Calculated properties

compound	symmetry	case	method	remark	surface energy per unit area [J/m²]
Ti4O	Cmce	(041) surface	PBEsol	-	2.11
BiRaO2Cl	Cmcm	(131) facet	r2SCAN+rVV10	-	0.54
SrFeRuO6 (strontium iron ruthenium oxide)	P312	(11-22) facet, top layer O, then 2 O	r2SCAN+U	-	0.58
Sr5CaO6	C2/m	(010) surface, 10.8 Å film	MACE-MPA-0 (machine-learned potential)	-	1.08
Li2BeSnTe4 (lithium beryllium tin telluride)	Pc	(230) facet	r2SCAN+rVV10	-	0.40
CaAgGa4 intermetallic	C2/m	(001) facet, slab thickness = 15.5 Å	PBEsol	-	1.04
Sr3Ge2O7	P21/c	(100) facet	r2SCAN+rVV10	-	1.02
BiGeTe3	R-3	(0001) facet	r²SCAN	-	0.04
D023-Ga3Zr	I4/mmm	(116) facet	r2SCAN+rVV10	-	1.46
ThPS	P4/nmm	(100) facet, top layer ThPS, then ThPS	r²SCAN	-	1.06
Ca3Se2S	Cc	(101) facet	r2SCAN+rVV10	-	0.61
MgFeGaO4 (magnesium iron gallium oxide)	Imma	(110) facet	r2SCAN+U	-	1.24
CsNa8Br (cesium sodium bromide)	R3m	(10-14) facet	r2SCAN+rVV10	-	0.19
SrCa3Ti4O12 (strontium calcium titanium oxide)	Pm	(001) facet	r²SCAN	-	1.15
LiBa3Ir2O9 (lithium barium iridium oxide)	P63/mmc	(0001) facet	r²SCAN	-	0.64
HfNb6Mo2 intermetallic	C2/m	(40-1) facet	r²SCAN	-	2.48
OF2	Aea2	(011) facet	r2SCAN+rVV10	-	0.10
Mn6Ge2B	P-62m	(10-10) surface, ending in Mn over Ge	r²SCAN	-	1.64
CaHgSn	P63mc	(10-10) surface, 4.2 Å film	BEEF-vdW	doubtful: it includes the strain energy of another functional's geometry	0.69
In4Sn5 intermetallic	C2/m	(010) facet, slab thickness = 7.2 Å	HSEsol	doubtful: it includes the strain energy of another functional's geometry	0.44
La3BiS2 (lanthanum bismuth sulfide)	P-3m1	(11-20) facet, slab thickness = 6.4 Å	r2SCAN+SOC	doubtful: it includes the strain energy of another functional's geometry	0.94
NdCo2B2 (neodymium cobalt boride)	I4/mmm	(101) facet, top layer B, then Co	r²SCAN	-	2.45
TiV2 intermetallic	I4/mmm	(110) facet	PBEsol	-	2.36
Ti3Nb2Al2 intermetallic	R-3m	(0001) facet, slab thickness = 13.3 Å	rev-vdW-DF2	doubtful: it includes the strain energy of another functional's geometry	2.60
L12 ZrPt3	Pm-3m	(110) surface, ending in half a plane of Pt over ZrPt	r²SCAN	-	2.28
Pt2Ga2Al intermetallic	P-3m1	(0001) facet	r²SCAN	-	1.27
ScAuSi (scandium gold silicide)	P-6m2	(10-12) facet	r²SCAN	-	1.42
RhPdSn	Pnma	(210) surface	r²SCAN	-	1.33
Rb3Mn2Cl7 (rubidium manganese chloride)	I4/mmm	(001) facet, top layer Cl, then Rb	r2SCAN+U+rVV10	-	0.17
NaIrSe2 (sodium iridium selenide)	R-3m	(0001) facet	r2SCAN+rVV10	may be polar	1.07
CsCl-type CoTi	-	(211) facet	r²SCAN	-	2.64
CsDyZnSe3 (cesium dysprosium zinc selenide)	Cmcm	(010) facet, top layer Cs, then 2 Se	r2SCAN+rVV10	-	0.47